Simulation summary

[r2SCAN + SOC] RaSrCaSeO6 in F-43m: spin-orbit split-off energy = 0.018 eV, valence-band spin splitting = 0.00 meV, conduction band spin-splitting energy = 0.00 meV
[r2SCAN + SOC] Li2Tl2Se3S in C2: spin-orbit split-off energy = 0.31 eV, valence-band spin splitting = 5 meV, valence-band spin-splitting strength αv = 0.31 eV Å, conduction band spin-splitting energy = 0.00 meV, conduction-band spin-splitting coefficient α = 0.24 eV Å
[r2SCAN + SOC] BeCdGe2As4 in I-4: spin-orbit split-off energy = 0.31 eV, valence-band spin splitting = 0.00 meV, valence-band spin-splitting strength αv = 0.07 eV Å, conduction band spin-splitting energy = 0.00 meV, conduction-band spin-splitting coefficient α = 0.12 eV Å
[r2SCAN + SOC] SrCa5S6 in C2/m: spin-orbit split-off energy = 0.093 eV, valence-band spin splitting = 0.00 meV, valence-band spin-splitting strength αv = 0.00 eV Å, conduction band spin-splitting energy = 0.00 meV, conduction-band spin-splitting coefficient α = 0.00 eV Å
[r2SCAN + SOC] half-Heusler HfCoBi in F-43m: spin-orbit split-off energy = 0.076 eV, valence-band spin splitting = 7 meV, conduction band spin-splitting energy = 20 meV, conduction-band spin-splitting coefficient α = 0.25 eV Å
[r2SCAN + SOC] Cu2CdGeSe3S in Cm: spin-orbit split-off energy = 0.082 eV, valence-band spin splitting = 11 meV, valence-band spin-splitting strength αv = 0.51 eV Å, conduction band spin-splitting energy = 5 meV, conduction-band spin-splitting coefficient α = 0.58 eV Å
[r2SCAN + SOC] ZnInAlS4 in I-4: spin-orbit split-off energy = 0.072 eV, valence-band spin splitting = 0.00 meV, conduction band spin-splitting energy = 0.00 meV
[r2SCAN + SOC] HfFeRuSi in F-43m: spin-orbit split-off energy = 0.019 eV, valence-band spin splitting = 0.00 meV, conduction band spin-splitting energy = 0.00 meV
[r2SCAN + SOC] LiBe2AlSe4 in I-42m: spin-orbit split-off energy = 0.40 eV, valence-band spin splitting = 0.00 meV, conduction band spin-splitting energy = 0.00 meV
[r2SCAN + SOC] sodium polonide in Fm-3m: spin-orbit split-off energy = 2.34 eV, valence-band spin splitting = 0.00 meV, valence-band spin-splitting strength αv = 0.00 eV Å, conduction band spin-splitting energy = 0.00 meV, conduction-band spin-splitting coefficient α = 0.00 eV Å
[r2SCAN + SOC] RbK2SeF in P4/mmm: spin-orbit split-off energy = 0.31 eV, valence-band spin splitting = 0.00 meV, valence-band spin-splitting strength αv = 0.00 eV Å, conduction band spin-splitting energy = 0.00 meV, conduction-band spin-splitting coefficient α = 0.00 eV Å